Computed values

When TlZr2C MAX phase is calculated with HSE06 + spin-orbit coupling, the thermopower of the undoped material at 300 K assuming DOS-proportional scattering is -17 μV K⁻¹, the thermopower of the undoped material at 600 K assuming DOS-proportional scattering is -22 μV K⁻¹ and the thermopower of the undoped material at 900 K assuming DOS-proportional scattering is -22 μV K⁻¹. When Sc2CaSrO5 (Pnma) is calculated with r2SCAN, the crystallographic density Dx is 4.20 g/cm3, the energy above the lowest-energy combination of other phases is 39 meV atom⁻¹ and the atomisation energy per atom is 6.42 eV per atom. When the (210) surface of Nb3Ir (Pm-3n) is calculated with r2SCAN, the work function φ is 4.12 eV. When SrCaNBr (R-3m) is calculated with PET-OMAD-S+D3(BJ) (machine-learned potential), the softest optical mode frequency at q = 0 (negative if unstable) is 58.30 cm^-1. When Ba5SrZrO8 (Immm) is calculated with r2SCAN, the crystallographic density Dx is 5.422 g/cm3, the mean distance to the closest neighbouring atom is 2.420 Å, the a is 7.467 Å, the cell length b is 7.647 Å, the c-axis lattice parameter is 10.66 Å and the average distance between Sr and its 6 nearest neighbours is 2.642 Å. We ran r2SCAN on CuNiCa2P2 (P-6m2) and found that its second-order elastic constant C11 is 194 GPa, its second-order elastic constant C12 is 74.6 GPa, its second-order elastic constant C13 is 40.2 GPa, its second-order elastic constant C33 is 121 GPa and its second-order elastic constant C44 is 42.7 GPa. We ran r2SCAN on IrRhFe2 (P4/mmm) and found that its mean Bader atomic volume of iron is 9.6 Å³, its mean Bader atomic volume of rhodium is 15.9 Å³ and its mean Bader atomic volume of iridium is 18.1 Å³. When rutile CrO2 (P42/mnm) is calculated with r²SCAN+U, the absorptive part of the interband relative permittivity at 0.5 eV is 16, the absorptive part of the interband relative permittivity at 0.75 eV is 16, the absorptive part of the interband relative permittivity at 1 eV is 16, the absorptive part of the interband relative permittivity at 1.25 eV is 11, the absorptive part of the interband relative permittivity at 1.5 eV is 7.4 and the absorptive part of the interband relative permittivity at 2 eV is 2.0.